formula & symmetry & system & functional & remark & result \\
\hline
GdLu$_3$O$_6$ & R3 & - & HSE06 hybrid DFT & the magnetic order is undecided & largest atom-resolved magnetic moment 6.86 μ_B; magnetisation μ$_{0M}$ 0.58 T; min(E$_{non}$-FM) − E$_{FM}$ 0.0 meV per magnetic atom \\
La2Pd2Au3 & C2/m & - & GGA-PBEsol & - & density of electronic states g(E) within roughly 0.2 eV on either side of the Fermi level 0.442 states/eV per atom \\
Tl$_4$Pm$_3$ErS$_8$ & R-3m & - & r2SCAN+rVV10 & 4f levels left out & energy above hull (E$_{hull}$) 4 meV/atom; density 6.51 g/cm^3; ΔE$_f$ with SOC -1.667 eV/atom \\
WOTe$_7$Cl$_5$ & Pcca & - & HSE06 hybrid DFT & - & largest absolute integrated magnetization in any W atomic sphere 0.32 μ_B \\
ZnInGaTeS$_3$ & P1 & - & HSE06 hybrid DFT & - & highest zone-center phonon frequency of the computed cell 333.3 cm-1; ΔH$_{mix}$ relative to ZnInGaTe$_4$ (I-4) and ZnInGaS$_4$ (I-4) 23.04 meV/atom \\
Mg$_4$Ir$_2$InGe & P-6m2 & - & r2SCAN meta-GGA & - & volume-normalized absorption cross section of a small nanosphere in water (400–700 nm) 21 μm²/μm³; volume-normalized absorption cross section of a small nanosphere in water (700–1350 nm) 7.3 μm²/μm³ \\
Sr2CuIrO6 & I4/m & - & r2SCAN+U & - & net magnetic moment μ 0.00 Bohr magnetons per atom \\
RhIr$_8$ & I4/mmm & - & r2SCAN meta-GGA & - & mean Bader charge on rhodium atoms 0.12 e; mean Bader charge on iridium atoms -0.01 e \\
ZnGaAlTe$_4$ & I-4 & T/K = 300 & r2SCAN+rVV10 & - & cubic anharmonic force as a percentage of the harmonic force at classical thermal displacements 19; 4ph percentage of the scattering rate of heat-carrying modes 8; percentage of lattice thermal conductivity from wave-like tunnelling 1 \\
ScIn7 & Fm-3m & - & r2SCAN meta-GGA & - & formation energy -0.15 eV/atom \\
BaSrScTiO$_6$ & F-43m & - & SevenNet-0 (machine-learned potential) & - & speed of sound (longitudinal, polycrystalline) 6.857 km/s; transverse elastic wave velocity in the polycrystal 3.696 km/s; elastic-constant Debye temperature T$_D$ 515.2 K \\
BeCd$_3$S$_4$ & P-43m & - & r2SCAN+D3(BJ)-ATM & - & lowest Γ-point phonon frequency excluding acoustic modes (imaginary reported as negative) 55.43 cm-1; mean high-frequency relative permittivity 5.428; orientationally averaged refractive index in the long-wavelength limit 2.330; birefringence (n$_e$ − n$_o$) 0.000 \\
BaMgZnBi2 & Cmc21 & - & r2SCAN meta-GGA & - & density 6.880 g/cm^3; average distance from each atom to its closest neighbor 2.978 Å; a 4.556 Å; b 18.98 Å; cell length c 7.199 Å; average distance from the Mg site to its 7 nearest neighbors 3.197 Å \\
La$_8$Si$_5$Sb & I-4 & - & r2SCAN meta-GGA & - & electric field gradient (EFG) V$_{zz}$ at antimony nuclei 6.17 ×10²¹ V/m²; asymmetry parameter of the electric field gradient at Sb 0.00; Sb quadrupolar coupling constant C$_Q$ (absolute value) 81.0 MHz; highest NQR transition frequency for Sb 24.3 MHz \\
2H-copper aluminum oxide & - & chromium substitutional on copper, optimal growth conditions for forming the defect & r2SCAN with HSE06 band edges & - & formation energy at the VBM for charge state +1 1.99 eV; formation energy at the VBM for charge state 0 3.43 eV; formation energy at the VBM for charge state -1 6.60 eV \\
YIr$_2$Al$_3$ & P6/mmm & - & r2SCAN meta-GGA & - & real part of the dielectric constant at a wavelength of 633 nm -1.8; dielectric loss factor ε″ at 633 nm wavelength 8.8 \\
β-Ba$_2$TiO$_4$ (001) on trigonal Sm$_2$O$_2$S (01-11) & - & - & r2SCAN+rVV10 & - & work of separation W$_{sep}$ 0.767 J/m^2; closest atomic contact across the interface 2.37 Å; interface dipole -1.62 eV \\
α-Ti$_3$AlC$_2$ (0001) on tetragonal Pd$_4$Se (001) & - & - & r2SCAN+rVV10 & - & work of separation W$_{sep}$ 4.98 J/m^2; closest atomic contact across the interface 2.58 Å; contact potential V$_c$ 0.00 eV \\
RbCuCl2 & R-3m & - & r2SCAN+rVV10 & elastically unstable & elastic stiffness C11 11.1 GPa; elastic stiffness C12 9.6 GPa; elastic stiffness C13 12.9 GPa; elastic stiffness C33 25.0 GPa; elastic stiffness C44 -0.7 GPa; elastic stiffness C14 0.7 GPa \\
BaSr3Ni & Pmn21 & - & r2SCAN+rVV10 & - & exfoliation energy per unit area 45.2 meV/Å^2; energy cost per atom of exfoliating a layer 275 meV/atom; Fermi-level DOS of the isolated layer 0.82 per eV per atom; single-layer work function Φ 2.48 eV; monolayer thickness t (top to bottom atomic plane) 4.98 Å \\
Mg2NiWO6 & R3 & at 300 K & r2SCAN+U & - & κ$_{lat}$ 7.1 W/(m K); monoisotopic lattice thermal conductivity 7.1 W/(m K); lattice thermal conductivity at a grain size of 100 nm 4.1 W/(m K); phonon thermal diffusivity 2.4 mm²/s; isochoric heat capacity Cv 2.96 MJ/(m³ K); heat-capacity-weighted relative anharmonic linewidth (% of phonon frequency) 1.9 \\
Sr$_3$CoIrO$_6$ & R-3c & - & r2SCAN meta-GGA & - & minimum Ir–O interatomic distance 2.02 Å; minimum Co–O interatomic distance 2.16 Å; minimum Sr–O interatomic distance 2.46 Å \\
LaIn$_2$Ga$_2$ & I4/mmm & - & r2SCAN meta-GGA & - & imaginary part of the dielectric constant due to interband transitions at 3 eV 18; imaginary part of the dielectric constant due to interband transitions at 5 eV 5.6 \\
Ag$_2$GeTe$_2$S & Cmc2$_1$ & - & r2SCAN and r2SCAN+rVV10 & - & total (electronic + ionic) dielectric constant 15.4 \\
ordered Cs$_{0.8}$Rb$_{0.2}$Cl & Immm & - & r2SCAN+rVV10 & - & CBM effective mass 0.43 m0 \\
Y$_3$HfBi$_5$ & P6$_3$/mcm & - & r2SCAN+rVV10 & - & position of the reflectivity dip 660 nm; reflectivity at the dip 52 % \\
Li2TlAlSe4 & I-4 & - & HSE06 hybrid DFT & - & computed band gap 2.44 eV \\
LiRaCuF$_6$ & P312 & - & r2SCAN meta-GGA & - & Cu 3d orbital occupancy per atom 8.7; copper 3d band centre (filled states only, valence band top at zero) -3.05 eV; F 2p orbital occupancy per atom 5.7; fluorine 2p band centre (filled states only, valence band top at zero) -1.79 eV \\
La$_3$AgO$_6$ & P2/m & chlorine substitutional on oxygen, site 4o at 0.14 0.25 0.83, in equilibrium with the phases into which the crystal would decompose & r2SCAN with HSE06 band edges & - & formation energy at the VBM for charge state +1 0.45 eV; formation energy at the VBM for charge state -1 4.37 eV \\
ordered Mn$_4$OsSi$_{0.5}$Ge$_{0.5}$ & C2/m & - & HSEsol & doubtful: it includes the strain energy of another functional's geometry & ΔH$_{mix}$ relative to Mn$_4$OsGe (Cmmm) and Mn$_4$OsSi (Cmmm) -4.021 meV/atom \\
sodium uranium sulfide Na7US6 & R3, No. 146 & - & r2SCAN shifted to the HSE06 gap & - & RI (long-wavelength limit) 2.00; high-frequency relative permittivity 3.99; RI at 589 nm 2.10; optical birefringence (λ → ∞) 0.029; birefringence at 589 nm 0.034; direct absorption onset at α = 1 μm⁻¹ 3.12 eV \\
tetragonal Sn (110) on orthorhombic Bi$_2$S$_3$ (100) & - & - & r2SCAN+rVV10 & - & closest atomic contact across the interface 2.67 Å \\